1. RbTl2TiI6 (space group P1): r2SCAN+U+rVV10 spin splitting between the valence band edges 0.29 eV, spin splitting between the conduction band edges 0.70 eV
2. Yb2(C2O4)(HPO3)2·4H2O (space group P-1): r2SCAN spin splitting between the valence band edges 0.16 eV, spin splitting between the conduction band edges 3.22 eV
3. NaLa2NpO6 (space group P21/c): r2SCAN+U spin splitting between the valence band edges 1.47 eV, spin splitting between the conduction band edges 0.52 eV
4. K2PbNpCl8 (space group P2/m): r2SCAN+U spin splitting between the valence band edges 0.04 eV, spin splitting between the conduction band edges 0.69 eV
5. KZnCrCl6 (space group P-31c): r2SCAN+U+rVV10 spin splitting between the valence band edges 0.19 eV, spin splitting between the conduction band edges 1.09 eV
6. Ag2CdGaF8 (space group P2/m): r2SCAN spin splitting between the valence band edges 0.37 eV, spin splitting between the conduction band edges 2.09 eV
7. Fe2CrTi3(PO4)6 (space group P1): r2SCAN+U spin splitting between the valence band edges 2.55 eV, spin splitting between the conduction band edges 0.17 eV
8. C32H24Cl2Cu2N4O6 (space group P-1): r2SCAN+rVV10 spin splitting between the valence band edges 0.18 eV, spin splitting between the conduction band edges 0.56 eV
9. Ba2CeNbO6 (space group I4/m): r2SCAN+U spin splitting between the valence band edges 3.09 eV, spin splitting between the conduction band edges 0.06 eV
10. Li8NpO6 (space group R-3): r2SCAN+U spin splitting between the valence band edges 1.84 eV, spin splitting between the conduction band edges 0.22 eV
11. Rb2CrBrCl3 (space group Aea2): r2SCAN+U+rVV10 spin splitting between the valence band edges 2.34 eV, spin splitting between the conduction band edges 1.88 eV
12. EuSbO4 (space group P21/c): r2SCAN spin splitting between the valence band edges 0.77 eV, spin splitting between the conduction band edges 1.99 eV
13. Al2V2O7 (space group C2/c): r2SCAN+U spin splitting between the valence band edges 2.43 eV, spin splitting between the conduction band edges 0.95 eV
14. Yb2(SeO4)3 (space group P21/c): r2SCAN spin splitting between the valence band edges 0.37 eV, spin splitting between the conduction band edges 3.48 eV
15. Li4ReO5 (space group P-1): r2SCAN spin splitting between the valence band edges 2.46 eV, spin splitting between the conduction band edges 0.34 eV
16. Cs2TaBr2Cl4 (space group I4/mmm): r2SCAN+rVV10 spin splitting between the valence band edges 2.74 eV, spin splitting between the conduction band edges 0.38 eV
17. ZnCrSiO5 (space group P-1): r2SCAN+U spin splitting between the valence band edges 0.58 eV, spin splitting between the conduction band edges 1.92 eV
18. double perovskite LiLa2MoO6: r2SCAN+U spin splitting between the valence band edges 1.76 eV, spin splitting between the conduction band edges 0.46 eV
19. MgV4S8 (space group P-1): r2SCAN spin splitting between the valence band edges 0.34 eV, spin splitting between the conduction band edges 0.29 eV
20. CsAgNpSe3 (space group Cmcm): r2SCAN+rVV10 spin splitting between the valence band edges 0.16 eV, spin splitting between the conduction band edges 0.93 eV
21. RbCuPuCl5 (space group C2/c): r2SCAN+U spin splitting between the valence band edges 0.08 eV, spin splitting between the conduction band edges 1.74 eV
22. ZnCr5S8 (space group I-4m2): r2SCAN spin splitting between the valence band edges 1.12 eV, spin splitting between the conduction band edges 0.57 eV
23. K3Y2PuS6 (space group C2/m): r2SCAN+rVV10 spin splitting between the valence band edges 1.49 eV, spin splitting between the conduction band edges 0.47 eV